Calculated properties

| Crystal | Space group | System | Method | Remark | VBM depth below vacuum [eV] |
|---|---|---|---|---|---|
| double perovskite Ca2ScOsO6 | - | (010) facet, 11.2 Å film | HISS | not the ground state | 6.48 |
| KYb(BH4)4 | C2/c, no. 15 | (010) facet, outermost layer 2 H, subsurface 2 H, a half-occupied layer of H, 2 B and 2 H, from the bulk band edges | DFT-r2SCAN | - | 8.44 |